[GGA-PBE] K2CoMn2S4 (space group C222): cell volume per atom = 22.1 Å³/atom